Simulation summary

Within r2SCAN, ZrS3 (P21/m) is found to have a band edge's slope at 300 K (conduction edge at a fixed lattice) of 0.00 meV/K, a band edge's zero point shift (conduction edge at a fixed lattice) of -18 meV and a band edge's shift at 300 K (conduction edge at a fixed lattice) of -16 meV.
MgZnSe2 (P-4m2) was studied in r2SCAN, where its band edge's slope at 300 K (conduction edge at a fixed lattice) equals -0.26 meV/K, its band edge's zero point shift (conduction edge at a fixed lattice) equals -37 meV and its band edge's shift at 300 K (conduction edge at a fixed lattice) equals -94 meV.
ZnSiAsP (I212121) was studied in r2SCAN, where its band edge's slope at 300 K (conduction edge at a fixed lattice) equals -0.18 meV/K, its band edge's zero point shift (conduction edge at a fixed lattice) equals -39 meV and its band edge's shift at 300 K (conduction edge at a fixed lattice) equals -74 meV.
InS (Pnnm) was studied in r2SCAN, where its band edge's slope at 300 K (valence edge at a fixed lattice) equals 0.21 meV/K, its band edge's zero point shift (valence edge at a fixed lattice) equals 41 meV and its band edge's shift at 300 K (valence edge at a fixed lattice) equals 85 meV.
Within r2SCAN, Mg(HSeO3)2 (P21/c) is found to have a band edge's slope at 300 K (valence edge at a fixed lattice) of 0.58 meV/K, a band edge's zero point shift (valence edge at a fixed lattice) of 371 meV and a band edge's shift at 300 K (valence edge at a fixed lattice) of 481 meV.